* Ba$_{3}$Ta$_{6}$Si$_{4}$O$_{26}$ [No. 189]: r2SCAN largest shear thickness coupling k2 2.0 %, largest clamped film e31f 0.76 C/m², largest harvesting figure 3.2 GPa
* NaGdCoWO$_{6}$ [No. 4]: r2SCAN+U and HSE06 largest shear thickness coupling k2 2.6 %, largest clamped film e31f 0.46 C/m², largest harvesting figure 1.2 GPa
* titanium manganese ruthenium antimonide (TiMnRuSb) [No. 216]: r2SCAN largest shear thickness coupling k2 0.1 %, largest clamped film e31f 0.24 C/m², largest harvesting figure 0.11 GPa
* CdZnSeS [P3m1]: r2SCAN largest shear thickness coupling k2 2.2 %, largest clamped film e31f 0.27 C/m², largest harvesting figure 0.91 GPa
* TmNiBi [F-43m]: r2SCAN largest shear thickness coupling k2 0.4 %, largest clamped film e31f 0.24 C/m², largest harvesting figure 0.29 GPa
* lutetium molybdenum oxide (Lu$_{2}$MoO$_{6}$) [No. 121]: r2SCAN largest shear thickness coupling k2 2.1 %, largest clamped film e31f 0.42 C/m², largest harvesting figure 1.6 GPa
* ZnIn2Se3S [P1]: r2SCAN+rVV10 and r2SCAN largest shear thickness coupling k2 2.2 %, largest clamped film e31f 0.27 C/m², largest harvesting figure 0.8 GPa
* indium gallium vanadium fluoride (InGaVF$_{6}$) [No. 149]: r2SCAN+U and HSE06 largest shear thickness coupling k2 0.3 %, largest clamped film e31f 0.10 C/m², largest harvesting figure 0.13 GPa